DFT results

r2SCAN+rVV10 gives Sn₂GeTe₃ (Immm) a −ε′/ε″ (633 nm) of 0.82, a solar absorptivity of the opaque material of 27 %, a fraction of daylight transmitted by a 10-nm-thick film of 10 %, a spectral extent of optical hyperbolicity of 0.00 eV and an average interband ε₂ between 800 and 2500 nm of 58.
DFT (r2SCAN) gives magnesium nickel rhodium boride (MgNi₂RhB) (P4/mmm) a −ε′/ε″ (633 nm) of 0.55, a solar absorptivity of the opaque material of 38 %, a fraction of daylight transmitted by a 10-nm-thick film of 26 %, a spectral extent of optical hyperbolicity of 0.00 eV and an average interband ε₂ between 800 and 2500 nm of 47.